Calculated properties

- CaHf4P6O24 (R-3): r2SCAN theoretical direct band gap deformation potential ∂Eg,dir/∂ln V -7.35 eV, bulk modulus B 90.1 GPa